DFT results

| crystal | symmetry | case | functional | result | experimental value |
|---|---|---|---|---|---|
| hexagonal GeNaNd3S7 | #173 | - | r2SCAN | m*_DOS (electrons) 1.5 m_0; effective conduction band density of states (300 K) 4.6e+19 cm⁻³; energy separation to the next conduction band 0.29 eV; hole eff. mass 1.7 m_0; density-of-states mass md* for holes 2.6 m_0; VB effective density of states at 300 K 1e+20 cm⁻³ | - |
| tetragonal CuRh2W(100) surface | #139 | 5.8 Å film | PBEsol | workfunction 4.95 eV | - |
| cubic AuCa2Pd | #225 | +1% biaxial strain in the (110) plane | r2SCAN | calculated density 6.991 g/cc; average nearest-neighbor distance ⟨dNN⟩ 3.072 Å; minimum first-shell coordination distance d_min of Ca 3.071 Å; longest Ca bond length in the first coordination shell 3.115 Å; (110) out-of-plane strain -0.898 % | - |
| tetragonal CaO4W | - | +1% uniaxial strain along [001] | optB88-vdW | E_strain 0.429 meV per atom; uniaxial stress σ (positive in tension) 1.041 GPa | - |
| rhombohedral AlInO3 | #148 | hole transport | HSE06 + SOC | S at carrier concentration 1e+18 cm⁻³ and T = 900 K 886 uV/K; S at carrier concentration 1e+19 cm⁻³ and T = 900 K 688 uV/K; S at carrier concentration 1e+20 cm⁻³ and T = 900 K 489 uV/K; S at carrier concentration 1e+21 cm⁻³ and T = 900 K 293 uV/K | - |
| V2NbGa2 | P4/mbm | -0.8% uniaxial strain along [110] | PBEsol | near-Fermi-level density of states (DOS, window half-width ≈ 0.2 eV) 0.511 states/eV per atom; E_strain 0.687 meV per atom; uniaxial stress σ (positive in tension) -1.920 GPa | - |
| monoclinic Co2Cu6NiPt3 | #12 | - | SevenNet-0 (machine-learned potential) | transverse elastic wave velocity in the polycrystal 1.937 km s⁻¹; θD^el 277.2 K | - |
| orthorhombic O4SiZn2 | #36 | - | LC-ωPBE | calculated VBM–CBM gap 9.91 eV | O4SiZn2 (willemite, R-3): band gap 5.4 eV |